DFT results

compound	symmetry	theory	remark	result
Na3BiO4 (sodium bismuth oxide)	P2/c, no. 13	r²SCAN	-	elastic constant (C11) 117 GPa; elastic constant (C12) 32.1 GPa; elastic constant (C13) 36.2 GPa; elastic constant (C22) 134 GPa; elastic constant (C23) 41.7 GPa; elastic constant (C33) 152 GPa
Ti4ZnC3 (titanium zinc carbide)	P63/mmc, no. 194	r²SCAN	-	elastic constant (C11) 391 GPa; elastic constant (C12) 95.8 GPa; elastic constant (C13) 71.7 GPa; elastic constant (C33) 296 GPa; elastic constant (C44) 88.0 GPa
Hf2MnCoIr2Al2	P-4m2	r²SCAN	-	elastic constant (C11) 300 GPa; elastic constant (C12) 79.9 GPa; elastic constant (C13) 148 GPa; elastic constant (C33) 220 GPa; elastic constant (C44) 113 GPa; elastic constant (C66) 53.4 GPa
Y-Co-Ni-Ga compound YCo2NiGa4	R-3m, no. 166	r²SCAN	-	elastic constant (C11) 228 GPa; elastic constant (C12) 82.4 GPa; elastic constant (C13) 56.0 GPa; elastic constant (C33) 170 GPa; elastic constant (C44) 65.0 GPa; elastic constant (C14) -35.9 GPa
BP2Ru2Sr2	C2/m, no. 12	r²SCAN	-	elastic constant (C44) 43.0 GPa; elastic constant (C55) 42.5 GPa; elastic constant (C66) 37.9 GPa; elastic constant (C15) 5.9 GPa; elastic constant (C25) 15.8 GPa; elastic constant (C35) -11.7 GPa
Ag4P2S7	C2/c, no. 15	r²SCAN	-	elastic constant (C46) -3.1 GPa
CaCu3Ir4O12 (calcium copper iridium oxide)	Im-3, no. 204	r²SCAN	-	elastic constant (C11) 383 GPa; elastic constant (C12) 172 GPa; elastic constant (C44) 63.1 GPa
Pd3Te	I-4	r²SCAN	-	elastic constant (C16) 1.6 GPa
GeHf4P	P4/mcc, no. 124	r²SCAN	-	elastic constant (C11) 286 GPa; elastic constant (C12) 86.9 GPa; elastic constant (C13) 84.6 GPa; elastic constant (C33) 254 GPa; elastic constant (C44) 122 GPa; elastic constant (C66) 97.0 GPa
Ba2SrCrN4	Pmmn	r²SCAN	elastically unstable	elastic constant (C44) -37.3 GPa; elastic constant (C55) -8.3 GPa; elastic constant (C66) 49.6 GPa
YSc2In	P4/mmm	r²SCAN	-	elastic constant (C11) 103 GPa; elastic constant (C12) 44.8 GPa; elastic constant (C13) 33.1 GPa; elastic constant (C33) 90.2 GPa; elastic constant (C44) 35.2 GPa; elastic constant (C66) 54.4 GPa
Au-Cu-In compound Au2CuIn	Pmmn, no. 59	r²SCAN	-	elastic constant (C44) 16.5 GPa; elastic constant (C55) 20.4 GPa; elastic constant (C66) 35.2 GPa
C14H14CdN2O5S2	C2/c	r2SCAN+rVV10	-	elastic constant (C11) 59.0 GPa; elastic constant (C12) 13.2 GPa; elastic constant (C13) 11.1 GPa; elastic constant (C22) 34.9 GPa; elastic constant (C23) 10.6 GPa; elastic constant (C33) 24.2 GPa
VAgAl	P4/nmm	r²SCAN	-	elastic constant (C11) 202 GPa; elastic constant (C12) 116 GPa; elastic constant (C13) 95.9 GPa; elastic constant (C33) 175 GPa; elastic constant (C44) 84.0 GPa; elastic constant (C66) 102 GPa
NOSc4	Imma, no. 74	r²SCAN	-	elastic constant (C44) 90.9 GPa; elastic constant (C55) 90.2 GPa; elastic constant (C66) 34.0 GPa
CsNaHgS2 (cesium sodium mercury sulfide)	Cmme, no. 67	r2SCAN+rVV10	-	elastic constant (C44) 11.3 GPa; elastic constant (C55) 12.8 GPa; elastic constant (C66) 6.8 GPa
Ba-La-Pd-In compound BaLaPd4In2	P-6m2, no. 187	r²SCAN	-	elastic constant (C11) 121 GPa; elastic constant (C12) 61.6 GPa; elastic constant (C13) 36.7 GPa; elastic constant (C33) 80.6 GPa; elastic constant (C44) 19.9 GPa
Ti10Si7 (titanium silicide)	P-31m, no. 162	r²SCAN	-	elastic constant (C11) 300 GPa; elastic constant (C12) 96.4 GPa; elastic constant (C13) 62.6 GPa; elastic constant (C33) 285 GPa; elastic constant (C44) 88.7 GPa; elastic constant (C15) 18.8 GPa
GeO6Sc2Zn	R3, no. 146	r²SCAN	-	elastic constant (C11) 307 GPa; elastic constant (C12) 152 GPa; elastic constant (C13) 80.4 GPa; elastic constant (C33) 206 GPa; elastic constant (C44) 61.8 GPa; elastic constant (C14) 18.0 GPa
Ag4F3 (silver fluoride)	Amm2, no. 38	r²SCAN	-	elastic constant (C11) 89.9 GPa; elastic constant (C12) 82.5 GPa; elastic constant (C13) 56.8 GPa; elastic constant (C22) 106 GPa; elastic constant (C23) 60.0 GPa; elastic constant (C33) 73.7 GPa
SnTeSe4	C2/m	r2SCAN+rVV10	-	elastic constant (C44) 28.7 GPa; elastic constant (C55) 11.9 GPa; elastic constant (C66) 8.5 GPa; elastic constant (C15) -0.3 GPa; elastic constant (C25) 0.0 GPa; elastic constant (C35) -11.3 GPa
Na2O4Te	Pbcn, no. 60	r²SCAN	-	elastic constant (C11) 102 GPa; elastic constant (C12) 46.1 GPa; elastic constant (C13) 23.7 GPa; elastic constant (C22) 117 GPa; elastic constant (C23) 62.9 GPa; elastic constant (C33) 194 GPa
CGeSc2Y	P4/mmm, no. 123	r²SCAN	-	elastic constant (C11) 239 GPa; elastic constant (C12) 44.3 GPa; elastic constant (C13) 32.7 GPa; elastic constant (C33) 218 GPa; elastic constant (C44) 62.9 GPa; elastic constant (C66) 84.3 GPa
LaRhIrGe2 (lanthanum rhodium iridium germanide)	I-4m2, no. 119	r²SCAN	-	elastic constant (C11) 244 GPa; elastic constant (C12) 103 GPa; elastic constant (C13) 87.7 GPa; elastic constant (C33) 176 GPa; elastic constant (C44) 86.5 GPa; elastic constant (C66) 106 GPa